[r2SCAN] LaAu5In [I-4m2]: cell volume per atom = 20.6 Å³/atom
[r2SCAN+rVV10] Mg2P2Se6 [C2/m]: sliding energy barrier = 1.32 meV/Å², energy barrier for interlayer sliding at the more resistant gap if two exist = 1.32 meV/Å²
[r2SCAN] actinium zirconium fluoride (AcZr2F11) [Ibam]: energy above hull (E_hull) = 11 meV per atom, cohesive energy per atom = 5.94 eV per atom, mass density = 4.45 g/cc, formation enthalpy with spin-orbit coupling = -4.184 eV per atom
[LDA] lithium ruthenate [C2/c], C2 chemical order, 56% hetero-pairs: density of states within about 0.4 eV of the Fermi energy = 0.549 states/eV per atom, spin polarisation near the Fermi level = 5.14 %, maximum atom-resolved spin moment = 0.709 μ_B